When orthorhombic AgLiSc₂Te₄ (Ima2, no. 46) is calculated with DFT (PBEsol), the volume is 26 Å³ per atom.
We ran DFT (PBEsol) on orthorhombic ordered Cd₀.₂₅Zn₀.₇₅Se₀.₇₅Te₀.₂₅ (Pmm2, no. 25) (uniaxial strain ∥ [010]: +2.4%) and found that its lowest optical phonon at the zone centre (negative if imaginary) is 45.10 cm⁻¹.
We ran r²SCAN+U on SrMn6O11 (Cmc21) (at 300 K) and found that its cubic forces at classical thermal displacements percent of harmonic is 14, its four phonon percent of heat carrying phonons scattering is 6 and its tunnelling percent of conductivity is 17.
When cubic Cr₂FeS₄ (Fd3̄m, no. 227) (uniaxial strain ∥ [001]: +0.5%) is calculated with PET-OMat-S (machine-learned potential), the energy relative to the unstrained cell is 0.108 meV/atom and the uniaxial stress, positive in tension is 0.403 GPa.
We ran r²SCAN+rVV10 on Be6SiP2S (P-4m2) and found that its magnetic moment is 0.0 μB per atom.
When La2Rh2Cu (C2/c) is calculated with r2SCAN meta-GGA, the interband ε2 (3 eV) is 17 and the interband ε2 (5 eV) is 8.6.
When electrons in the conduction band of molybdenite (MoS₂) (P6₃/mmc, no. 194) is calculated with r²SCAN + spin-orbit coupling (remark: The undoped crystal's own electrons and holes change the coefficient by 10 μV/K or more up to 10¹⁸ per cm³ at 900 K, and the second set's often at heavier doping and lower temperature too. Those values hang on the gap, and on giving electrons and holes the same relaxation time. r2SCAN usually makes a gap too narrow. HSE06 gives these bands a gap of 1.42 eV), the highest power factor over relaxation time (300 K) is 29 ×10¹⁰ W/(m K² s), the highest power factor over relaxation time (600 K) is 67 ×10¹⁰ W/(m K² s) and the highest power factor over relaxation time (900 K) is 90 ×10¹⁰ W/(m K² s).
When orthorhombic Mg₂CaSe₃ (Immm, no. 71) is calculated with r2SCAN meta-GGA, the mean phonon frequency (Ca) is 190 cm-1, the mean phonon frequency (Mg) is 183 cm-1 and the mean phonon frequency (Se) is 130 cm-1.
When the SrPd₅(101̄0) [P6/mmm]/Si₃Ge(210) [P4̄m2] [diamond structure (310)] interface is calculated with r²SCAN+rVV10 (remark: this method failed a lab check: work of separation), the work of separation is 3.90 J/m².
When interstitial H in α-Al2O3 (R-3c) is calculated with r²SCAN with HSE06 band edges, the zero phonon line (hole capture at charge -1) is 5.09 eV, the relaxation energy (hole capture at charge -1) is 2.26 eV, the mean phonon energy (hole capture at charge -1) is 67 meV, the lower bound on the Huang Rhys factor (hole capture at charge -1) is 33.5, the classical barrier to nonradiative capture (hole capture at charge -1) is 0.89 eV and the emission peak if radiative (hole capture at charge -1) is 2.84 eV.
We ran r²SCAN+rVV10 on orthorhombic HgLiCsS₂ (Cmme, no. 67) (remark: without LO-TO splitting) and found that its highest zone-center phonon is 391 cm⁻¹.
When the (001) surface of orthorhombic CoFe₂ (Fmmm, no. 69) (11.9 Å thin film) is calculated with DFT (PBEsol) (remark: doubtful), the density of states within about 0.2 eV of the Fermi level is 0.873 states/eV per atom.
We ran r2SCAN meta-GGA on trigonal ZrCuLaN₂ (P3m1, no. 156) and found that its volume is 18 Å³ per atom.
When TaRu2 (I4/mmm) is calculated with r²SCAN+rVV10, the density is 14.18 g/cm³, the energy above competing phases is 276 meV/atom, the cohesive energy is 7.32 eV/atom and the states at Fermi level is 0.78 per eV per atom.
When tetragonal MnAg₂F₆ (P4₂/mnm, no. 136) is calculated with r²SCAN+U, the other spins edge below the valence band top is 0.05 eV and the other spins edge above the conduction band bottom is 1.28 eV.
We ran mBEEF on monoclinic TiCaF₆ (C2/m, no. 12) and found that its computed smallest direct gap is 5.438 eV.
When the point defect V_La in rhombohedral LaKTe₂ (R3̄m, no. 166) is calculated with r²SCAN+rVV10 with HSE06 band edges (remark: further charges may be stable), the transition level above valence band (-2/-3) is 1.24 eV and the transition level below conduction band (-2/-3) is 0.97 eV.
When monoclinic Ba₂GeSe₄ (P2₁/m, no. 11) (temp. 300 K) is calculated with r²SCAN+rVV10, the median free path (heat carriers) is 13 nm, the median speed (heat carriers) is 1.7 km/s and the median lifetime (heat carriers) is 6.9 ps.
When ε-FeO(OH) (Pmn21) is calculated with r²SCAN+U, the Neel temperature is 490 K, the mean field temperature is 717 K, the Curie Weiss temperature is -863 K, the magnon bandwidth is 77 meV, the fastest magnon speed is 28 km/s and the slowest magnon speed is 14 km/s. Experiment gives FeO(OH) (goethite (α), Pnma) a Néel temperature of 120 °C (single crystal, magnetic susceptibility). Experiment gives FeO(OH) (β, I4/m) a Curie-Weiss temperature of -640 K.
When monoclinic Ta₂Mg₃O₈ (C2/c, no. 15) is calculated with HSE06 hybrid DFT, the computed least direct gap is 6.28 eV and the computed band gap with spin-orbit coupling is 6.23 eV.
When MnGeF6 (R-3) is calculated with r²SCAN+U, the electron density of states mass is 0.60 m_e, the effective density of conduction states at 300 K is 1.2e+19 per cm³, the distance to the next conduction band of its spin is 1.39 eV, the hole mass is 5.4 m_e, the hole density of states mass is 7.4 m_e and the effective density of valence states at 300 K is 5e+20 per cm³.
We ran r2SCAN meta-GGA on rhombohedral InZn₂Sr₄ (R3̄m, no. 166) and found that its plasma frequency is 2.89 eV, its rms Fermi velocity is 3.69 ×10⁵ m/s, its resistivity times mean free path is 24.8 ×10⁻¹⁶ Ω m², its lowest plasma frequency is 2.72 eV, its highest plasma frequency is 2.97 eV and its resistivity times mean free path along best axis is 23.3 ×10⁻¹⁶ Ω m².
When holes in RbNdSe2 (R-3m) is calculated with r²SCAN + spin-orbit coupling, the Seebeck coefficient at 300 K (doping 1e+18 per cm³) is 453 μV/K, the Seebeck coefficient at 300 K (doping 1e+19 per cm³) is 262 μV/K, the Seebeck coefficient at 300 K (doping 1e+20 per cm³) is 111 μV/K and the Seebeck coefficient at 300 K (doping 1e+21 per cm³) is 39 μV/K.
When rhombohedral Al₃VSc₂ (R3̄m, no. 166) is calculated with r2SCAN meta-GGA (remark: metallic, and in good metals electrons carry most of the heat), the bulk over shear modulus is 1.31, the longitudinal sound speed is 7.53 km/s, the transverse sound speed is 4.63 km/s, the mean sound speed is 5.11 km/s, the Debye temperature is 579 K and the minimum lattice thermal conductivity is 1.4 W/(m K).